Calculated properties

r2SCAN with HSE06 band edges gives As incorporated on the Si sublattice (AsSi) in Be1 P4 Si2 Zn1 (space group I-4, tetragonal) (Wyckoff 2d, x = 0, y = 0.5, z = 0.75) a unpaired electrons (charge +1) of 0.00 and a unpaired electrons (charge 0) of 1. r2SCAN with HSE06 band edges gives La incorporated on the Ca sublattice (La_Ca) in Bi1 Ca2 O6 V1 (space group Cmc2_1, orthorhombic) a unpaired electrons (charge +1) of 0.00 and a unpaired electrons (charge 0) of 1. r2SCAN with HSE06 band edges predicts that a S-on-As antisite (SAs) in As4 Cu6 S9 (space group P1, triclinic) (Wyck. 1a, frac. coords. 0.87 0.29 0.37) (remark: further charges may be stable) has a unpaired electrons (charge 0) of 1 and a unpaired electrons (charge -1) of 0.00. r2SCAN with HSE06 band edges gives Se vacancy in CuBSeS (space group Cc) a unpaired electrons (charge +2) of 0.00, a unpaired electrons (charge 0) of 0.00, a unpaired electrons (charge -1) of 1 and a unpaired electrons (charge -2) of 0.00. r2SCAN with HSE06 band edges gives Al incorporated on the Si sublattice (AlSi) in Ba1 K1 O7 Si2 Y1 (space group P2_1/c, monoclinic) (4e (0.33, 0.73, 0.38)) a unpaired electrons (charge +1) of 0.00, a unpaired electrons (charge 0) of 1 and a unpaired electrons (charge -1) of 0.00. r2SCAN with HSE06 band edges gives a vacant Si site (VSi) in Ca4 N4 Si1 (space group P2_1/c, monoclinic) a unpaired electrons (charge -2) of 0.00. r2SCAN+rVV10 with HSE06 band edges predicts that Cr incorporated on the Cd sublattice (CrCd) in Cd5 S4 Te1 (space group I-4m2, tetragonal) (Wyck. 2a, frac. coords. 0 0 0) has a unpaired electrons (charge +1) of 3 and a unpaired electrons (charge 0) of 4. r2SCAN with HSE06 band edges predicts that Ba incorporated on the Si sublattice (BaSi) in α-Si3N4 (6c position, (x, y, z) = (0.08, 0.51, 0)) (remark: further charges may be stable) has a unpaired electrons (charge 0) of 0.00, a unpaired electrons (charge -1) of 1 and a unpaired electrons (charge -2) of 0.00. r2SCAN with HSE06 band edges gives Ni on Pt's site in beta-PtO2 (space group Pnnm) (remark: further charges may be stable) a unpaired electrons (charge 0) of 0.00, a unpaired electrons (charge -1) of 1 and a unpaired electrons (charge -2) of 2. r2SCAN with HSE06 band edges gives C incorporated on the N sublattice (CN) in wurtzite-derived ZnSiN2 (Wyck. 4a, frac. coords. 0.11 0.15 0.41) a unpaired electrons (charge +1) of 2, a unpaired electrons (charge 0) of 1 and a unpaired electrons (charge -1) of 0.00. r2SCAN with HSE06 band edges gives interstitial N (N_i) in zinc-blende GeSi (space group F-43m, cubic) a unpaired electrons (charge +1) of 0.00, a unpaired electrons (charge 0) of 1 and a unpaired electrons (charge -1) of 0.00. r2SCAN with HSE06 band edges gives Bi incorporated on the Ga sublattice (BiGa) in Ga1 In1 O4 Zn1 (space group R3m, rhombohedral) (remark: further charges may be stable) a unpaired electrons (charge +2) of 0.00, a unpaired electrons (charge +1) of 1 and a unpaired electrons (charge 0) of 0.00. r2SCAN with HSE06 band edges predicts that Mn incorporated on the Ti sublattice (MnTi) in O6 Si2 Ti1 (space group C2/c, monoclinic) (remark: further charges may be stable) has a unpaired electrons (charge 0) of 3, a unpaired electrons (charge -1) of 4 and a unpaired electrons (charge -2) of 5. r2SCAN with HSE06 band edges predicts that an Y-on-La antisite (YLa) in La3 O6 Y1 (space group Ia-3, cubic) has a unpaired electrons (charge +2) of 0.00, a unpaired electrons (charge +1) of 1 and a unpaired electrons (charge 0) of 0.00. r2SCAN+rVV10 with HSE06 band edges predicts that Ge incorporated on the P sublattice (GeP) in Ca1 P2 Sr1 (space group P-62m, hexagonal) (2e (0, 0, 0.19)) has a unpaired electrons (charge +1) of 2, a unpaired electrons (charge 0) of 1 and a unpaired electrons (charge -1) of 0.00. r2SCAN with HSE06 band edges gives C incorporated on the O sublattice (CO) in K-phase YSiO2N (space group C2/c, monoclinic) (Wyckoff site 8f, x = 0.16, y = 0.48, z = 0.7) (remark: By its imaginary polar vibration the perfect crystal would distort at 0 K, and these numbers are for the undistorted form) a unpaired electrons (charge -2) of 0.00. r2SCAN with HSE06 band edges gives F incorporated on the O sublattice (FO) in orthorhombic CaGe2O5 (Wyckoff 4f, x = 0, y = 0.5, z = 0.29) (remark: further charges may be stable) a unpaired electrons (charge +1) of 0.00 and a unpaired electrons (charge 0) of 1. r2SCAN with HSE06 band edges predicts that an O self-interstitial (O_i) in Mg1 O4 Te1 (space group P2/c, monoclinic) (remark: further charges may be stable) has a unpaired electrons (charge +1) of 1 and a unpaired electrons (charge 0) of 0.00. r2SCAN+rVV10 with HSE06 band edges predicts that a vacant Ge site (VGe) in Ge1 S1 Se1 (space group P2_1/c, monoclinic) (remark: further charges may be stable) has a unpaired electrons (charge +2) of 0.00, a unpaired electrons (charge 0) of 0.00, a unpaired electrons (charge -1) of 1 and a unpaired electrons (charge -2) of 0.00. r2SCAN+rVV10 with HSE06 band edges predicts that a vacant S site (VS) in S1 Se3 Sr4 (space group R-3m, rhombohedral) (remark: further charges may be stable) has a unpaired electrons (charge +2) of 0.00, a unpaired electrons (charge +1) of 1 and a unpaired electrons (charge 0) of 0.00. r2SCAN with HSE06 band edges gives Co incorporated on the Cu sublattice (CoCu) in Al3 Cu1 P2 Se2 (space group P-4m2, tetragonal) (remark: further charges may be stable) a unpaired electrons (charge +1) of 3 and a unpaired electrons (charge 0) of 2. r2SCAN+rVV10 with HSE06 band edges predicts that In on Cd's site in CdZnTe2 (space group P-4m2) has a unpaired electrons (charge +1) of 0.00, a unpaired electrons (charge 0) of 1 and a unpaired electrons (charge -1) of 0.00. r2SCAN with HSE06 band edges gives Si incorporated on the Al sublattice (SiAl) in Al3 Ge2 O14 Sb1 Sr3 (space group P321, trigonal) a unpaired electrons (charge +1) of 0.00, a unpaired electrons (charge 0) of 1 and a unpaired electrons (charge -1) of 0.00. r2SCAN with HSE06 band edges predicts that Ag on Sc's site in delafossite AgScO2 (space group R-3m) has a unpaired electrons (charge +2) of 0.00, a unpaired electrons (charge +1) of 1, a unpaired electrons (charge -1) of 1 and a unpaired electrons (charge -2) of 0.00.